Computed values

CaY6O6N2 (space group Fm-3m)
functional: DFT (r2SCAN)
polarised reflectance contrast ΔR at 633 nm: 0 points
average interband ε2 from 800 to 2500 nm: 0.3
volume-normalized absorption cross-section of a small spherical particle in water, averaged over λ = 700–1350 nm: 37.9 μm² per μm³
volume-normalized absorption cross-section of a small spherical particle in water, averaged over λ = 400–700 nm: 17.1 μm² per μm³